rVV10 run on PSiTa₂ (P4mm) finished: unit cell volume (Z = 1) = 64.59 Å³, volume per atom = 16.15 Å³
SevenNet-0 (machine-learned potential) run on MoReW₂ (Ama2) finished: unit cell volume = 256.4 Å³, number of formula units Z = 4
HSE06 run on Li2S (Pnma) finished: unit cell volume = 170.7 Å³, number of atoms in the cell = 12, volume per atom = 14.22 Å³
revPBE run on double perovskite AlCa₂NbO₆ finished: unit cell volume (20 atoms) = 231.2 Å³, volume per atom = 11.56 Å³